r²SCAN run on monoclinic VNaOF₄ (P2₁/c) finished: quadrupole coupling size (V) = 1.53 MHz, highest NQR line (V) = 0.294 MHz, field gradient Vzz (O) = -1.07 ×10²¹ V/m², field gradient's asymmetry (O) = 0.77, quadrupole coupling size (O) = 0.662 MHz, highest NQR line (O) = 0.182 MHz
r²SCAN run on trigonal GaInTeO₆ (P3̄1c) finished: quadrupole coupling size (O) = 6.93 MHz, highest NQR line (O) = 1.88 MHz
r2SCAN+rVV10 run on rhombohedral NbCu₃Te₃S (R3m) finished: quadrupole coupling size (S) = 8.47 MHz, highest NQR line (S) = 4.24 MHz
r2SCAN+rVV10 run on monoclinic C₁₂H₁₂Br₂CuN₂ (C2/c) finished: quadrupole coupling size (Cu) = 54.3 MHz, highest NQR line (Cu) = 27.2 MHz, field gradient Vzz (Br) = 26.4 ×10²¹ V/m², field gradient's asymmetry (Br) = 0.33, quadrupole coupling size (Br) = 197 MHz, highest NQR line (Br) = 100 MHz
r²SCAN run on cubic Na₃MgC₂O₆Cl (Fd3̄) finished: quadrupole coupling size (Mg) = 0.613 MHz, highest NQR line (Mg) = 0.184 MHz, field gradient Vzz (C) = 3.22 ×10²¹ V/m², field gradient's asymmetry (C) = 0.00, field gradient Vzz (O) = -12.7 ×10²¹ V/m², field gradient's asymmetry (O) = 0.98
r²SCAN run on orthorhombic In₄RuNiSr₂ (Amm2) finished: quadrupole coupling size (Ru) = 46.2 MHz, highest NQR line (Ru) = 13.0 MHz
r2SCAN+rVV10 run on orthorhombic ZrMnCs₂Se₄ (Fddd) finished: quadrupole coupling size (Mn) = 24.3 MHz, highest NQR line (Mn) = 7.30 MHz, field gradient Vzz (Zr) = -4.14 ×10²¹ V/m², field gradient's asymmetry (Zr) = 0.53, quadrupole coupling size (Zr) = 17.6 MHz, highest NQR line (Zr) = 5.04 MHz
r²SCAN run on orthorhombic InCuMg (Pnma) finished: quadrupole coupling size (Cu) = 4.81 MHz, highest NQR line (Cu) = 2.52 MHz, field gradient Vzz (In) = 15.1 ×10²¹ V/m², field gradient's asymmetry (In) = 0.78, quadrupole coupling size (In) = 282 MHz, highest NQR line (In) = 44.6 MHz
r²SCAN run on cubic AlNi₆Sc₁₂ (Im3̄) finished: quadrupole coupling size (Ni) = 27.3 MHz, highest NQR line (Ni) = 15.1 MHz, field gradient Vzz (Al) = 0.00 ×10²¹ V/m²
r²SCAN run on rhombohedral Al₂IrBa (R3̄m) finished: quadrupole coupling size (Al) = 16.7 MHz, highest NQR line (Al) = 5.01 MHz
r²SCAN run on trigonal Ir₂LaO₆ (P3̄1m) finished: quadrupole coupling size (O) = 3.90 MHz, highest NQR line (O) = 1.05 MHz
r2SCAN+U run on LiNpBr6 (R-3) finished: quadrupole coupling size (Br) = 126 MHz, highest NQR line (Br) = 63.4 MHz
r²SCAN run on tetragonal Ru₂MnSc (P4/mmm) finished: quadrupole coupling size (Mn) = 0.955 MHz, highest NQR line (Mn) = 0.287 MHz, field gradient Vzz (Ru) = -2.20 ×10²¹ V/m², field gradient's asymmetry (Ru) = 0.84, quadrupole coupling size (Ru) = 24.5 MHz, highest NQR line (Ru) = 6.65 MHz
r²SCAN run on hexagonal NiZr₂As₂ (P6₃/mmc) finished: quadrupole coupling size (Ni) = 7.03 MHz, highest NQR line (Ni) = 3.51 MHz
r²SCAN run on monoclinic Mn₂La₂Si₂N (C2/m) finished: quadrupole coupling size (N) = 0.190 MHz, highest NQR line (N) = 0.180 MHz
r2SCAN+U+rVV10 run on monoclinic VAl₂Cl₈ (C2/c) finished: quadrupole coupling size (V) = 0.517 MHz, highest NQR line (V) = 0.111 MHz